DFT results

In₂TeS (R3̄m) by PBEsol → unit cell volume (hexagonal axes) 301.6 Å³, number of formula units Z 3, volume per atom 25.13 Å³
HfFeSi (P4/nmm) by r²SCAN+rVV10 → unit cell volume (6 atoms) 88.55 Å³, volume per atom 14.76 Å³
TiMoN (P4/nmm) by r²SCAN → unit cell volume (6 atoms) 70.74 Å³, volume per atom 11.79 Å³
HfV3In2C2 (P3m1) by PBEsol → unit cell volume 112.0 Å³, number of atoms in the cell 8